Simulation summary

compound, symmetry, theory, incompressibility [GPa]
Zn4CdSeTe4, "Imm2, no. 44", r2SCAN, 50
AuMg2Ba8, "C2/m, no. 12", r2SCAN, 13
Ga5MnSc6, "Immm, no. 71", r2SCAN, 80
monoclinic NaSbS2, -, r2SCAN, 26